Calculations on SbSeBr (antimony selenobromide) (P6$_{3}$mc, #186) with r2SCAN+D4 yield a calculated minimum direct energy gap of 1.170 eV.